DFT results

r2SCAN gives Y₂RhGe₂ (P4/mbm, no. 127) a heat of formation of -0.98 eV/atom.
r2SCAN+D3(BJ)-ATM gives BaSrCdAs₂ (Cmc2₁, no. 36) (remark: doubtful) a static dielectric constant κ of 16.4.
HSE06+BSE gives α-V2O5 (Pmmn) a binding energy E_b of the lowest-energy direct exciton of 1.208 eV and a spectral position of the lowest-energy bright exciton of 2.990 eV.
HSE06 gives Er on Mo's site in ErMoO4Cl (C2/m) (remark: 4f levels left out) a trap level E_t − E_v (1+/0) of 0.76 eV, a trap depth E_c − E_t (1+/0) of 3.00 eV, a trap level E_t − E_v (2−/3−) of 2.22 eV and a trap depth E_c − E_t (2−/3−) of 1.53 eV.
r2SCAN+rVV10 gives K₂CuSbCl₆ (P1, no. 1) a number of 3p electrons per potassium atom in filled states of 6.0, a K 3p-band center vs. VBM (occupied states) of -13.52 eV, a number of 3d electrons per copper atom in filled states of 9.8, a Cu 3d-band center vs. VBM (occupied states) of -0.66 eV, a number of 5s electrons per antimony atom in filled states of 1.9 and a Sb 5s-band center vs. VBM (occupied states) of -8.29 eV.
r2SCAN predicts that the point defect H_N in non-crystalline Si₄₀N₄₀O₂₀ (site average at E_F = E_v, μ values from the H₂ and N₂ molecules) (remark: the same calculation in HSE06 failed its lab check in oxides; a learned potential made the glass; a lower structure may be missing) has an E_f (q = +2) of 1.90 eV, an E_f (q = +1) of 2.78 eV, an E_f (q = 0) of 3.63 eV and an E_f (q = -1) of 6.70 eV.
r2SCAN predicts that Ca2YSnN (P4/mmm) has a density of states at the Fermi level of 0.033 per eV per atom.
HISS gives NiSnIn (Imma, no. 74) a computed band gap of 0.00 eV.